Calculated properties

Ba2GeSe4 [P2_1/m] by r2SCAN+rVV10 and r2SCAN -> strongest infrared line 278 cm-1, strongest infrared line's intensity 244 km/mol, total infrared intensity 1153 km/mol, highest polar longitudinal frequency 303 cm-1
K2NaNiF6 [I4/mmm] by r2SCAN+U and HSE06 -> strongest infrared line 491 cm-1, strongest infrared line's intensity 630 km/mol, total infrared intensity 1625 km/mol, highest polar longitudinal frequency 685 cm-1